DFT results

When monoclinic BiMgS₂Cl (C2/m, #12) is calculated with r²SCAN, the mean Bader charge (Bi) is 1.39 e, the mean Bader charge (Mg) is 1.72 e, the mean Bader charge (S) is -1.13 e and the mean Bader charge (Cl) is -0.85 e.